Within r2SCAN+rVV10, Cs2PbSe2S in C2/m is found to have an energy above hull (E_hull) of 67 meV/atom, a cohesive energy per atom of 3.13 eV atom⁻¹, a ρ of 4.70 g/cc and an energy of formation including the spin-orbit interaction of -0.926 eV atom⁻¹.
AgOsF6 in R-3 was studied in DFT-r2SCAN, where its energy above hull (E_hull) equals 0.0 meV/atom, its cohesive energy per atom equals 3.89 eV atom⁻¹, its ρ equals 5.63 g/cc and its energy of formation including the spin-orbit interaction equals -1.858 eV atom⁻¹.
Within DFT-r2SCAN, Cu2O(SO4) in C2/m is found to have an energy above hull (E_hull) of 17 meV/atom, a cohesive energy per atom of 4.21 eV atom⁻¹ and a ρ of 4.17 g/cc. Experimentally, it has a density of 4.171 g/cm³ (dolerophanite, 298 K, X-ray density, X-ray diffraction).
Within r2SCAN+rVV10, Cs2RbAg3Sb2 in R-3m is found to have an energy above hull (E_hull) of 33 meV/atom, a cohesive energy per atom of 2.57 eV atom⁻¹, a ρ of 5.36 g/cc and an energy of formation including the spin-orbit interaction of -0.385 eV atom⁻¹.
Gd2Ge2O7 in P1 was studied in DFT-r2SCAN, where its energy above hull (E_hull) equals 15 meV/atom, its cohesive energy per atom equals 6.01 eV atom⁻¹ and its ρ equals 6.61 g/cc. As measured, Gd2Ge2O7 (phase not stated) has a density of 6.7 g/cm³.
Na2LiBiBr6 in R3 was studied in r2SCAN+rVV10, where its energy above hull (E_hull) equals 15 meV/atom, its cohesive energy per atom equals 2.91 eV atom⁻¹, its ρ equals 4.11 g/cc and its energy of formation including the spin-orbit interaction equals -1.342 eV atom⁻¹.
Within r2SCAN+U, Rb2CrCl2F4 in I4/mmm is found to have an energy above hull (E_hull) of 61 meV/atom and a ρ of 3.31 g/cc.
SrHF in P4/nmm was studied in DFT-r2SCAN, where its energy above hull (E_hull) equals 15 meV/atom, its cohesive energy per atom equals 4.11 eV atom⁻¹ and its ρ equals 3.62 g/cc.
AgGaTeS in I2_12_12_1 was studied in r2SCAN+rVV10, where its energy above hull (E_hull) equals 34 meV/atom, its cohesive energy per atom equals 3.37 eV atom⁻¹, its ρ equals 5.55 g/cc and its energy of formation including the spin-orbit interaction equals -0.423 eV atom⁻¹.
K3NaSn3Se8 in P4/nbm was studied in r2SCAN+rVV10, where its energy above hull (E_hull) equals 0.0 meV/atom, its cohesive energy per atom equals 3.32 eV atom⁻¹, its ρ equals 4.17 g/cc and its energy of formation including the spin-orbit interaction equals -0.919 eV atom⁻¹. In experiments on K3NaSn3Se8 (tetragonal), the density is 4.155 g/cm³ (calculated from X-ray cell).
Within DFT-r2SCAN, two-layer pseudowollastonite (CaSiO3) is found to have an energy above hull (E_hull) of 17 meV/atom, a cohesive energy per atom of 6.31 eV atom⁻¹ and a ρ of 2.92 g/cc. In the lab, CaSiO3 (C2/c) shows a density of 2.9 g/cm³ (pseudowollastonite).
Within DFT-r2SCAN, Zr3N4 in R-3m is found to have an energy above hull (E_hull) of 51 meV/atom, a cohesive energy per atom of 6.93 eV atom⁻¹ and a ρ of 6.35 g/cc. In the lab, Zr3N4 (cubic (c-Zr3N4), I-43d) shows a density of 7.15 g/cm³.
Within r2SCAN+rVV10, SrPb2Sn3Te6 in C2/m is found to have an energy above hull (E_hull) of 26 meV/atom, a cohesive energy per atom of 3.42 eV atom⁻¹, a ρ of 6.69 g/cc and an energy of formation including the spin-orbit interaction of -0.583 eV atom⁻¹.
Within r2SCAN+U, Pb3V4O3F19 in Cc is found to have an energy above hull (E_hull) of 0.0 meV/atom, a ρ of 5.08 g/cc and an energy of formation including the spin-orbit interaction of -2.734 eV atom⁻¹.
C8H4F3N in P21/c was studied in r2SCAN+rVV10, where its energy above hull (E_hull) equals 314 meV/atom, its cohesive energy per atom equals 5.29 eV atom⁻¹ and its ρ equals 1.67 g/cc.
K2Pu2O7 in P21/m was studied in r2SCAN+U, where its energy above hull (E_hull) equals 14 meV/atom and its ρ equals 6.40 g/cc.
Within r2SCAN+U, ZnNi2IrO6 in R3 is found to have an energy above hull (E_hull) of 50 meV/atom, a ρ of 7.65 g/cc and an energy of formation including the spin-orbit interaction of -1.155 eV atom⁻¹.
Within DFT-r2SCAN, K2CaHgF6 in P2_1/c is found to have an energy above hull (E_hull) of 18 meV/atom, a cohesive energy per atom of 3.89 eV atom⁻¹, a ρ of 4.26 g/cc and an energy of formation including the spin-orbit interaction of -2.935 eV atom⁻¹.
Within r2SCAN+rVV10, K2Sn3Cl8 in C2/m is found to have an energy above hull (E_hull) of 74 meV/atom, a cohesive energy per atom of 3.25 eV atom⁻¹, a ρ of 2.92 g/cc and an energy of formation including the spin-orbit interaction of -1.493 eV atom⁻¹.
Within r2SCAN+U, CaMn(PO4)2 in C2/m is found to have an energy above hull (E_hull) of 0.0 meV/atom and a ρ of 3.41 g/cc.
Within DFT-r2SCAN, CaY2BiO6 in R3 is found to have an energy above hull (E_hull) of 79 meV/atom, a cohesive energy per atom of 5.83 eV atom⁻¹, a ρ of 5.84 g/cc and an energy of formation including the spin-orbit interaction of -2.821 eV atom⁻¹.
Within r2SCAN+rVV10, NaTlCaCl4 in Imma is found to have an energy above hull (E_hull) of 65 meV/atom, a cohesive energy per atom of 3.68 eV atom⁻¹, a ρ of 3.35 g/cc and an energy of formation including the spin-orbit interaction of -2.088 eV atom⁻¹.
α-AgVO3 in C2/c was studied in DFT-r2SCAN, where its energy above hull (E_hull) equals 5 meV/atom, its cohesive energy per atom equals 5.06 eV atom⁻¹ and its ρ equals 4.76 g/cc. As measured, AgVO3 (orthorhombic) has a density of 5200 kg/m³.
C8H12N2O3 in P2_1 was studied in r2SCAN+rVV10, where its energy above hull (E_hull) equals 151 meV/atom, its cohesive energy per atom equals 4.67 eV atom⁻¹ and its ρ equals 1.52 g/cc.